* 2H-GaS, Vac_S center, under the most favorable growth conditions for the defect: r²SCAN+rVV10 with HSE06 band edges formation energy with the Fermi level at midgap 1.59 eV
* vacancy-ordered double perovskite Cs₂TeI₆, Sr_Cs center, μi fixed by the host's decomposition phases: r²SCAN+rVV10 with HSE06 band edges (remark: further charges may be stable) formation energy with the Fermi level at midgap 1.10 eV
* rhombohedral Sr₃WO₆ (R-3), Nd_Sr center, under the most favorable growth conditions for the defect: r²SCAN with HSE06 band edges (remark: further charges may be stable) formation energy with the Fermi level at midgap -0.85 eV
* B3 BeTe, O_Te center, under the most favorable growth conditions for the defect: r²SCAN with HSE06 band edges formation energy with the Fermi level at midgap 3.92 eV
* orthorhombic Ca₅Ga₂Sb₆ (Pbam), N_Sb center, 4g position, fractional coordinates 0.16, 0.82, 0, growth environment where the defect forms most readily: r²SCAN+rVV10 with HSE06 band edges formation energy with the Fermi level at midgap 2.44 eV
* CdZn3S4 (P-43m), Li on Zn's site, in the growth that favours it most: r²SCAN with HSE06 band edges (remark: further charges may be stable) formation energy with the Fermi level at midgap 0.00 eV
* wurtzite GaSb (P63mc), interstitial H, in the growth that favours it most: r²SCAN+rVV10 with HSE06 band edges formation energy with the Fermi level at midgap 1.75 eV
* monoclinic BaAl₂Ge₂O₈ (C2/c), Hᵢ center, under the most favorable growth conditions for the defect: r²SCAN with HSE06 band edges formation energy with the Fermi level at midgap 0.64 eV
* scheelite-type LaAsO₄, Oᵢ center, under the most favorable growth conditions for the defect: r²SCAN with HSE06 band edges formation energy with the Fermi level at midgap 2.71 eV
* tetragonal SrZnF₄ (I4₁/a), Sr_Zn center, under the most favorable growth conditions for the defect: r²SCAN with HSE06 band edges formation energy with the Fermi level at midgap 0.73 eV
* triclinic Sr₃Ge₂B₆O₁₆ (P-1), F_O center, 2i site at (0.19, 0.32, 0.99), under the growth conditions most favorable for the defect: r²SCAN with HSE06 band edges formation energy with the Fermi level at midgap 1.34 eV
* LT-TiPtGe, C_Ge center, under the most favorable growth conditions for the defect: r²SCAN with HSE06 band edges (remark: further charges may be stable) formation energy with the Fermi level at midgap 4.44 eV
* rhombohedral Li₇NbO₆ (R3), Liᵢ center, under the most favorable growth conditions for the defect: r²SCAN with HSE06 band edges (remark: further charges may be stable; The perfect crystal gains by a distortion that a defect or a carrier set off in another calculation, so it is probably unstable at 0 K, and these numbers are for the undistorted form) formation energy with the Fermi level at midgap -1.38 eV
* zinc-blende GaP (F-43m), P vacancy, in the growth that favours it most: r²SCAN with HSE06 band edges (remark: further charges may be stable) formation energy with the Fermi level at midgap 2.89 eV
* Cd3Te2Se (Cc), interstitial H, in the growth that favours it most: r²SCAN+rVV10 with HSE06 band edges formation energy with the Fermi level at midgap 1.67 eV
* orthorhombic perovskite CaTiO₃, Er_Ca center, under the most favorable growth conditions for the defect: r²SCAN with HSE06 band edges (remark: further charges may be stable; By its imaginary polar vibration the perfect crystal would distort at 0 K, and these numbers are for the undistorted form) formation energy with the Fermi level at midgap -1.87 eV